Ga$_4$BaO$_7$ [Pnma] by r²SCAN -> ρ 5.19 g/cm³, signed distance to the hull of all other phases (positive above) 43 meV atom⁻¹, cohesive energy E$_c$ 5.05 eV per atom
Al$_5$N$_2$Sb$_2$P [Cm] by r²SCAN -> ρ 4.013 g/cm³, ⟨d$_{NN}$⟩ 2.119 Å, unit cell dimension a 19.46 Å, cell parameter along the b axis 3.592 Å, c-axis lattice parameter 5.385 Å, angle between the a and c axes of the conventional cell 105.9 deg
Ni$_3$Sb$_2$Te$_2$ [Cm] by r²SCAN+rVV10 -> ρ 8.19 g/cm³, signed distance to the hull of all other phases (positive above) 57 meV atom⁻¹, cohesive energy E$_c$ 3.81 eV per atom, electronic density of states at the Fermi level N(E$_F$) 0.47 per eV per atom
Fe–Co–Sc amorphous alloy (68 at.% Fe, 19 at.% Co and 13 at.% Sc) by r²SCAN (remark: a learned potential made the glass) -> mass density 6.983 g/cm³, CN_avg 12.5, average bond length 2.649 Å, formation energy per atom (E$_{form}$) 0.0385 eV per atom
Rb$_2$Sb$_4$S$_7$ [P$\bar{1}$] by r²SCAN+rVV10 -> ρ 3.72 g/cm³, signed distance to the hull of all other phases (positive above) 14 meV atom⁻¹, cohesive energy E$_c$ 3.30 eV per atom
Cr5Ge [Cmmm] by r²SCAN -> ρ 6.80 g/cm³, signed distance to the hull of all other phases (positive above) 30 meV atom⁻¹, cohesive energy E$_c$ 3.53 eV per atom, electronic density of states at the Fermi level N(E$_F$) 0.76 per eV per atom
As$_4$Se$_3$ [R$\bar{3}$m] by r²SCAN+D3(BJ) -> ρ 5.610 g/cm³, ⟨d$_{NN}$⟩ 2.609 Å, unit cell dimension a 3.754 Å, c-axis lattice parameter 78.08 Å, average distance from the As site to the atoms in its nearest-neighbour shell 2.638 Å
Mo$_2$Cu$_2$Te$_5$ [P$\bar{3}$] by r²SCAN+rVV10 -> ρ 7.39 g/cm³, signed distance to the hull of all other phases (positive above) 48 meV atom⁻¹, cohesive energy E$_c$ 3.82 eV per atom, electronic density of states at the Fermi level N(E$_F$) 0.10 per eV per atom
Au$_4$Cu$_3$Ag$_9$Te$_6$S$_2$ [R3], non-spin-polarized by r²SCAN+rVV10 -> ρ 9.00 g/cm³, cohesive energy E$_c$ 3.27 eV per atom
Nb$_3$Sr$_4$O$_{10}$ [Pbca] by r²SCAN -> ρ 5.62 g/cm³, signed distance to the hull of all other phases (positive above) 10 meV atom⁻¹, cohesive energy E$_c$ 6.31 eV per atom, electronic density of states at the Fermi level N(E$_F$) 0.28 per eV per atom
Al$_2$Ag$_2$S$_2$TeSe [P1], P1 site ordering, fraction of unlike pairs = 50% by HSE -> ρ 4.601 g/cm³, ⟨d$_{NN}$⟩ 2.368 Å, unit cell dimension a 7.006 Å, cell parameter along the b axis 7.266 Å, c-axis lattice parameter 8.083 Å
Al$_5$NaP$_4$Te$_2$ [I$\bar{4}$m2] by r²SCAN -> ρ 3.16 g/cm³, signed distance to the hull of all other phases (positive above) 43 meV atom⁻¹, cohesive energy E$_c$ 3.83 eV per atom
HfS$_2$ [P6$_3$/mmc] by r²SCAN+D3(BJ) -> ρ 6.077 g/cm³, ⟨d$_{NN}$⟩ 2.554 Å, unit cell dimension a 3.514 Å, average distance between Hf and its 6 nearest neighbours 2.554 Å; vs measured: HfS2 (hexagonal, P-3m1): density = 6.03 g/cm³ (theoretical density)
pseudocubic Si3P4 [P-43m] by r²SCAN -> ρ 2.64 g/cm³, signed distance to the hull of all other phases (positive above) 32 meV atom⁻¹, cohesive energy E$_c$ 4.08 eV per atom
V2B [Fddd] by r²SCAN -> ρ 5.98 g/cm³
Nb$_2$AuPd$_3$Te$_{12}$ [C2/m] by r²SCAN+rVV10 -> ρ 7.59 g/cm³, signed distance to the hull of all other phases (positive above) 32 meV atom⁻¹, cohesive energy E$_c$ 3.72 eV per atom, electronic density of states at the Fermi level N(E$_F$) 0.30 per eV per atom